When UK5O6 in C2/m is calculated with r2SCAN shifted to the HSE06 gap, the computed optical absorption onset relative to E_g is 0.07 eV, the absorption threshold for vertical transitions at α = 10 μm⁻¹ is 1.33 eV, the direct-transition absorption coefficient α(589 nm) is 0.00 per μm and the ideal PCE at 0.5 μm absorber thickness (direct transitions only) is 17.2 %.
We ran r2SCAN+rVV10 shifted to the HSE06 gap on ScAgTe2 in R-3m and found that its computed optical absorption onset relative to E_g is 0.70 eV, its absorption threshold for vertical transitions at α = 10 μm⁻¹ is 2.07 eV, its direct-transition absorption coefficient α(589 nm) is 13 per μm and its ideal PCE at 0.5 μm absorber thickness (direct transitions only) is 14.2 %.
We ran r2SCAN shifted to the HSE06 gap on K3PaV2O8 in C2/m and found that its computed optical absorption onset relative to E_g is 0.14 eV, its absorption threshold for vertical transitions at α = 10 μm⁻¹ is 2.74 eV, its direct-transition absorption coefficient α(589 nm) is 0.00 per μm and its ideal PCE at 0.5 μm absorber thickness (direct transitions only) is 8.4 %.
When iron titanium trioxide (FeTiO3) in Cc is calculated with r2SCAN+U shifted to the HSE06 gap, the computed optical absorption onset relative to E_g is 0.09 eV, the absorption threshold for vertical transitions at α = 10 μm⁻¹ is 2.40 eV, the direct-transition absorption coefficient α(589 nm) is 0.00 per μm and the ideal PCE at 0.5 μm absorber thickness (direct transitions only) is 15.2 %.
When MoCs2SCl5 in I4mm is calculated with r2SCAN+U+rVV10 shifted to the HSE06 gap, the computed optical absorption onset relative to E_g is 0.14 eV, the absorption threshold for vertical transitions at α = 10 μm⁻¹ is 2.71 eV, the direct-transition absorption coefficient α(589 nm) is 0.00 per μm and the ideal PCE at 0.5 μm absorber thickness (direct transitions only) is 14.7 %.
We ran r2SCAN shifted to the HSE06 gap on Cr2PdTl2S6 in C2/m and found that its computed optical absorption onset relative to E_g is 0.19 eV, its absorption threshold for vertical transitions at α = 10 μm⁻¹ is 1.38 eV, its direct-transition absorption coefficient α(589 nm) is 29 per μm and its ideal PCE at 0.5 μm absorber thickness (direct transitions only) is 24.8 %.
When Al4CdAs4Se in R3m is calculated with r2SCAN shifted to the HSE06 gap, the computed optical absorption onset relative to E_g is 0.24 eV, the absorption threshold for vertical transitions at α = 10 μm⁻¹ is 3.36 eV, the direct-transition absorption coefficient α(589 nm) is 0.00 per μm and the ideal PCE at 0.5 μm absorber thickness (direct transitions only) is 11.9 %.
When AlMnYS4 in Imma is calculated with r2SCAN shifted to the HSE06 gap, the computed optical absorption onset relative to E_g is 1.03 eV, the absorption threshold for vertical transitions at α = 10 μm⁻¹ is 3.52 eV, the direct-transition absorption coefficient α(589 nm) is 0.16 per μm and the ideal PCE at 0.5 μm absorber thickness (direct transitions only) is 8.4 %.
We ran r2SCAN+rVV10 shifted to the HSE06 gap on RhRb4GeCl12 in P4/mmm and found that its computed optical absorption onset relative to E_g is 0.66 eV, its absorption threshold for vertical transitions at α = 10 μm⁻¹ is 2.21 eV, its direct-transition absorption coefficient α(589 nm) is 0.92 per μm and its ideal PCE at 0.5 μm absorber thickness (direct transitions only) is 13.6 %.
When PbNpBr6 in C2/m is calculated with r2SCAN+rVV10 shifted to the HSE06 gap, the computed optical absorption onset relative to E_g is 0.26 eV, the absorption threshold for vertical transitions at α = 10 μm⁻¹ is 3.37 eV, the direct-transition absorption coefficient α(589 nm) is 0.00 per μm and the ideal PCE at 0.5 μm absorber thickness (direct transitions only) is 8.8 %.
We ran r2SCAN+rVV10 shifted to the HSE06 gap on Bi2ZnCa2 in Cmc2_1 and found that its computed optical absorption onset relative to E_g is 0.11 eV, its absorption threshold for vertical transitions at α = 10 μm⁻¹ is 1.77 eV, its direct-transition absorption coefficient α(589 nm) is 19 per μm and its ideal PCE at 0.5 μm absorber thickness (direct transitions only) is 8.0 %.
We ran r2SCAN+rVV10 shifted to the HSE06 gap on Cs3TlCa2Cl9 in P-3m1 and found that its computed optical absorption onset relative to E_g is 0.15 eV, its absorption threshold for vertical transitions at α = 10 μm⁻¹ is 1.06 eV, its direct-transition absorption coefficient α(589 nm) is 0.00 per μm and its ideal PCE at 0.5 μm absorber thickness (direct transitions only) is 2.6 %.
When NpAuBaO6 in C2 is calculated with r2SCAN shifted to the HSE06 gap + spin-orbit coupling, the computed optical absorption onset relative to E_g is 0.06 eV, the absorption threshold for vertical transitions at α = 10 μm⁻¹ is 3.34 eV, the direct-transition absorption coefficient α(589 nm) is 0.00 per μm and the ideal PCE at 0.5 μm absorber thickness (direct transitions only) is 14.4 %.
When gamma-In2S3 in P-3m1 is calculated with r2SCAN+rVV10 shifted to the HSE06 gap, the computed optical absorption onset relative to E_g is 0.58 eV, the absorption threshold for vertical transitions at α = 10 μm⁻¹ is 3.29 eV, the direct-transition absorption coefficient α(589 nm) is 2.4 per μm and the ideal PCE at 0.5 μm absorber thickness (direct transitions only) is 14.4 %.
We ran r2SCAN+U shifted to the HSE06 gap on MnCoO3 in R-3 and found that its computed optical absorption onset relative to E_g is 0.04 eV, its absorption threshold for vertical transitions at α = 10 μm⁻¹ is 2.59 eV, its direct-transition absorption coefficient α(589 nm) is 0.00 per μm and its ideal PCE at 0.5 μm absorber thickness (direct transitions only) is 15.2 %.
When NdPr4N5 in I4 is calculated with r2SCAN shifted to the HSE06 gap (remark: 4f levels left out), the computed optical absorption onset relative to E_g is 0.01 eV, the absorption threshold for vertical transitions at α = 10 μm⁻¹ is 1.26 eV, the direct-transition absorption coefficient α(589 nm) is 26 per μm and the ideal PCE at 0.5 μm absorber thickness (direct transitions only) is 21.3 %.
We ran r2SCAN+rVV10 shifted to the HSE06 gap on PrBr2 in R3m (remark: 4f levels left out) and found that its computed optical absorption onset relative to E_g is 0.84 eV, its absorption threshold for vertical transitions at α = 10 μm⁻¹ is 1.93 eV, its direct-transition absorption coefficient α(589 nm) is 13 per μm and its ideal PCE at 0.5 μm absorber thickness (direct transitions only) is 10.2 %.
When PaI2Br2 in Pbam is calculated with r2SCAN+rVV10 shifted to the HSE06 gap, the computed optical absorption onset relative to E_g is 0.14 eV, the absorption threshold for vertical transitions at α = 10 μm⁻¹ is 2.38 eV, the direct-transition absorption coefficient α(589 nm) is 0.00 per μm and the ideal PCE at 0.5 μm absorber thickness (direct transitions only) is 12.7 %.
When gallium sesquitelluride (Ga2Te3) in Cc is calculated with r2SCAN+rVV10 shifted to the HSE06 gap, the computed optical absorption onset relative to E_g is 0.44 eV, the absorption threshold for vertical transitions at α = 10 μm⁻¹ is 2.13 eV, the direct-transition absorption coefficient α(589 nm) is 9.3 per μm and the ideal PCE at 0.5 μm absorber thickness (direct transitions only) is 20.5 %.
When NpU3Na3N8 in R-3m is calculated with r2SCAN shifted to the HSE06 gap, the computed optical absorption onset relative to E_g is 0.35 eV, the absorption threshold for vertical transitions at α = 10 μm⁻¹ is 4.19 eV, the direct-transition absorption coefficient α(589 nm) is 0.00 per μm and the ideal PCE at 0.5 μm absorber thickness (direct transitions only) is 9.4 %.
We ran r2SCAN+rVV10 shifted to the HSE06 gap on CaSr5Te6 in C2/m and found that its computed optical absorption onset relative to E_g is 0.82 eV, its absorption threshold for vertical transitions at α = 10 μm⁻¹ is 3.35 eV, its direct-transition absorption coefficient α(589 nm) is 0.00 per μm and its ideal PCE at 0.5 μm absorber thickness (direct transitions only) is 1.9 %.
When SnPuBr6 in C2/m is calculated with r2SCAN+rVV10 shifted to the HSE06 gap, the computed optical absorption onset relative to E_g is 0.10 eV, the absorption threshold for vertical transitions at α = 10 μm⁻¹ is 0.62 eV, the direct-transition absorption coefficient α(589 nm) is 6.1 per μm and the ideal PCE at 0.5 μm absorber thickness (direct transitions only) is 13.9 %.
We ran r2SCAN shifted to the HSE06 gap on Ca6Ge2O in P21/c and found that its computed optical absorption onset relative to E_g is 0.42 eV, its absorption threshold for vertical transitions at α = 10 μm⁻¹ is 1.40 eV, its direct-transition absorption coefficient α(589 nm) is 31 per μm and its ideal PCE at 0.5 μm absorber thickness (direct transitions only) is 19.1 %.
We ran r2SCAN+rVV10 shifted to the HSE06 gap on HgZn2Te3 in Cc and found that its computed optical absorption onset relative to E_g is 0.05 eV, its absorption threshold for vertical transitions at α = 10 μm⁻¹ is 2.52 eV, its direct-transition absorption coefficient α(589 nm) is 5.3 per μm and its ideal PCE at 0.5 μm absorber thickness (direct transitions only) is 30.5 %.